Task: estimate the PET-OMAD-S (machine-learned potential) result for GaN$_3$ScY [P3m1].
Answer: G$_{Hill}$ 72.46 GPa, Hill-averaged Young's modulus 192.5 GPa, elastic modulus C$_{11}$ 333.8 GPa, elastic modulus C$_{12}$ 138.7 GPa, elastic modulus C$_{13}$ 92.58 GPa and elastic modulus C$_{33}$ 365.9 GPa

Task: estimate the PET-MAD-S 1.6 (machine-learned potential) result for RuSc [Pm$\bar{3}$m] (on the lattice of TiRu).
Answer: G$_{Hill}$ 80.34 GPa, Hill-averaged Young's modulus 214.6 GPa, elastic modulus C$_{11}$ 368.3 GPa, elastic modulus C$_{12}$ 141.5 GPa, elastic modulus C$_{44}$ 63.60 GPa and Poisson's ratio from the Hill-averaged bulk and shear moduli 0.335
Experimentally, unstrained RuSc (B2, Pm-3m) has a Young's modulus of 155 GPa.

Q: What does PET-OMAD-S (machine-learned potential) give for Ag2InGaTe4 [I-4]?
A: The G$_{Hill}$ is 16.52 GPa, the Hill-averaged Young's modulus is 43.99 GPa, the highest Γ-point phonon frequency of the simulation cell is 193.5 cm^-1, the AgInTe$_2$–AgGaTe$_2$ mixing energy (I$\bar{4}$2d endmembers as reference) is 1.397 meV/atom, the Poisson's ratio from the Hill-averaged bulk and shear moduli is 0.331 and the polycrystalline longitudinal elastic wave velocity v$_l$ is 3.308 km/s.

Q: What does PET-OMAD-S (machine-learned potential) give for AgLiMgSn [F$\bar{4}$3m]?
A: The G$_{Hill}$ is 13.44 GPa, the Hill-averaged Young's modulus is 37.33 GPa, the elastic modulus C$_{11}$ is 56.63 GPa, the elastic modulus C$_{12}$ is 55.37 GPa, the elastic modulus C$_{44}$ is 41.82 GPa and the Poisson's ratio from the Hill-averaged bulk and shear moduli is 0.389.